{"formula": "Ca2NiTiO6", "sg": "R-3", "xc": "r2SCAN+U", "rms displacement along one axis at 298 K (Ca) [Å]": 0.088, "rms displacement along one axis at 298 K (Ni) [Å]": 0.048, "rms displacement along one axis at 298 K (Ti) [Å]": 0.061, "rms displacement along one axis at 298 K (O) [Å]": 0.086}
{"formula": "Hf3Sb", "sg": "I-4", "xc": "r²SCAN", "plasma frequency [eV]": 1.45, "rms Fermi velocity [×10⁵ m/s]": 1.79, "resistivity times mean free path [×10⁻¹⁶ Ω m²]": 46.1, "lowest plasma frequency [eV]": 1.17, "highest plasma frequency [eV]": 1.88, "resistivity times mean free path along best axis [×10⁻¹⁶ Ω m²]": 29.8}
{"formula": "ZnAgRbS2", "sg": "C2/c", "xc": "PBEsol+D3(BJ)", "volume [Å³ per atom]": 22}
{"formula": "InZn4Pt3Sr2", "sg": "P-4m2", "xc": "r²SCAN", "nearest neighbours (Pt–Zn) [Å]": 2.54, "nearest neighbours (Zn–In) [Å]": 2.69, "nearest neighbours (Sr–Pt) [Å]": 3.24}
{"formula": "Pd3Ca2Ge", "sg": "R-3m", "xc": "r²SCAN", "unscreened plasma energy of free electrons [eV]": 4.22, "least unscreened plasma energy over polarisations [eV]": 3.53, "lowest plasmon [eV]": 10.62, "plasmonic quality −ε1/ε2 at 633 nm": 0.63, "sunlight absorbed by an opaque piece [%]": 37, "daylight through a 10 nm film [%]": 35}
{"formula": "SnCoTeO6", "sg": "P-31c", "case": "T = 300 K", "xc": "r2SCAN+U", "lattice thermal conductivity (a) [W/(m K)]": 9.1, "lattice thermal conductivity (b) [W/(m K)]": 9.1, "lattice thermal conductivity (c) [W/(m K)]": 6.4}
{"formula": "Ga2Al4FeSc2", "sg": "I4/mmm", "xc": "MS-PBEl", "density of states within about 0.2 eV of the Fermi level [states/eV per atom]": 0.508}
{"formula": "PtZr2S6", "sg": "P-31m", "case": "(0001) plane strained biaxially by +1%", "xc": "HSE06+D3", "onset of strong absorption (10 per μm) [eV]": 2.370, "reflectance at 589 nm [%]": 30.77, "refractive index at 589 nm": 3.491, "extinction coefficient at 589 nm": 0.008, "refractive index at 193 nm": 1.998, "extinction coefficient at 193 nm": 1.762}
{"formula": "RhSbS", "sg": "Pbca", "xc": "r²SCAN", "field gradient Vzz (S) [×10²¹ V/m²]": 5.60, "field gradient's asymmetry (S)": 0.56, "quadrupole coupling size (S) [MHz]": 9.39, "highest NQR line (S) [MHz]": 4.93}
{"formula": "ScAgTl2Cl6", "sg": "I4/m", "xc": "HSE", "calculated least direct gap [eV]": 4.55, "calculated band gap with spin-orbit coupling [eV]": 4.31, "calculated least direct gap with spin-orbit coupling [eV]": 4.44}
{"formula": "PdCo2Nb", "sg": "P4/mmm", "xc": "r²SCAN", "mean Bader charge (Nb) [e]": 1.29, "mean Bader charge (Co) [e]": -0.24, "mean Bader charge (Pd) [e]": -0.80}
{"formula": "β-K3AlF6", "sg": "I4/m", "measured": "K3AlF6 (I41/a): refractive index 1.377 (at 589 nm)", "xc": "r2SCAN shifted to the HSE06 gap", "refractive index at long wavelengths": 1.39, "electronic permittivity": 1.93, "refractive index at 589 nm": 1.39, "birefringence at long wavelengths": 0.002, "birefringence at 589 nm": 0.002, "Abbe number": 120}